Simulation summary

r²SCAN gives Rh2Ga3 [I4/mmm] a unit cell volume of 140.1 Å³, a number of atoms in the cell of 10 and a volume per atom of 14.01 Å³.
PET-OMat-S (machine-learned potential) gives ZrRuPtSi2 [I-4m2] a unit cell volume (Z = 2) of 158.4 Å³ and a volume per atom of 15.84 Å³.
rVV10 gives PbSnSeTe [P3m1] a unit cell volume of 301.9 Å³, a number of atoms in the cell of 8 and a volume per atom of 37.73 Å³.
PET-MAD-S 1.6 (machine-learned potential) gives Cs3AuI2 [I4/mmm] a unit cell volume of 659.3 Å³, a number of atoms in the cell of 12 and a volume per atom of 54.94 Å³.
r²SCAN gives Sr3Y2Si3 [P4/mbm] a unit cell volume (32 atoms) of 915.5 Å³ and a volume per atom of 28.61 Å³.
PET-OMat-S (machine-learned potential) gives zirconium dodecaboride [Fm-3m] a unit cell volume of 405.9 Å³ and a number of atoms in the cell of 52.
r²SCAN+rVV10 predicts that PtGeSbS4Cl3 [P-1] has a unit cell volume (20 atoms) of 483.6 Å³.
r²SCAN+D3(BJ)-ATM gives trigonal Te [P3121] a unit cell volume (3 atoms) of 104.5 Å³.
r²SCAN predicts that CSi11 [P-4m2] has a unit cell volume (12 atoms) of 219.2 Å³.
PBE gives V3InGa2 [Pbcm] a unit cell volume of 375.1 Å³ and a number of formula units Z of 4.
PBEsol gives BaZnAl3 [I-4m2] a unit cell volume of 223.8 Å³ and a number of formula units Z of 2.
r²SCAN predicts that Ta2MnAl3 [P6_3/mmc] has a unit cell volume of 182.6 Å³ and a number of atoms in the cell of 12.
r²SCAN+rVV10 gives KNa2TaTe4 [I-42m] a unit cell volume of 536.8 Å³ and a number of atoms in the cell of 16.
HSE06+D3 predicts that C4H5BrAtN3 [P-1] has a unit cell volume (28 atoms) of 412.8 Å³.
PET-OMAD-S (machine-learned potential) predicts that RbBiO2 [C2/c] has a unit cell volume of 335.7 Å³, a number of atoms in the cell of 16 and a volume per atom of 20.98 Å³.
r²SCAN+rVV10 predicts that CaIn2O4 [Fd-3m] has a unit cell volume (56 atoms) of 792.4 Å³.
OFR2 predicts that TiBi [Pm-3m] has a unit cell volume (Z = 1) of 42.20 Å³.
r²SCAN gives TaFeAs [P-62m] (remark: doubtful: it relaxed to a cell whose proportions differ from the given one's by over 8%) a unit cell volume (9 atoms) of 129.8 Å³.
r²SCAN+U predicts that KBiCrOsO6 [R3] has a unit cell volume (hexagonal axes) of 361.5 Å³, a number of atoms in the cell of 30 and a volume per atom of 12.05 Å³.
r²SCAN gives α-Al4SiC4 a unit cell volume of 201.8 Å³ and a number of atoms in the cell of 18.
r²SCAN predicts that SrZrRh [P4/nmm] has a unit cell volume (6 atoms) of 162.1 Å³.
PBEsol gives Pb2BiTaO6 [P4/mmm] a unit cell volume (10 atoms) of 152.1 Å³.
PBEsol gives Ba3NiO4 [R-3c] a unit cell volume (hexagonal axes) of 855.2 Å³, a number of formula units Z of 6 and a volume per atom of 17.82 Å³.
HSE06 gives SrBe2PAs [I4mm] a unit cell volume (Z = 2) of 175.4 Å³ and a volume per atom of 17.54 Å³.
r²SCAN predicts that tetragonal lanthanum vanadate [I4_1/amd] has a unit cell volume (Z = 4) of 364.7 Å³ and a volume per atom of 15.20 Å³.
r²SCAN predicts that MnFeCrS4 [Imma] has a unit cell volume of 500.9 Å³, a number of formula units Z of 4 and a volume per atom of 17.89 Å³.
rev-vdW-DF2 gives Sn2SbAsTe5 [P3m1] a unit cell volume of 279.9 Å³, a number of atoms in the cell of 9 and a volume per atom of 31.10 Å³.
SevenNet-l3i5 (machine-learned potential) gives Ti3Mo5 [C2/m] a unit cell volume (16 atoms) of 254.4 Å³.
r²SCAN+rVV10 gives 2H epsilon-gallium selenide a unit cell volume of 196.2 Å³ and a number of atoms in the cell of 8.
HISS gives ordered Mg0.5Hg0.5S [P3m1] a unit cell volume of 287.8 Å³ and a number of atoms in the cell of 12.
r²SCAN predicts that sodium tetrafluoroaurate [P4/mcc] has a unit cell volume of 172.8 Å³ and a number of atoms in the cell of 12.
MS2 predicts that Sn2GePb2 [R-3m] has a unit cell volume (hexagonal axes, Z = 6) of 1034 Å³.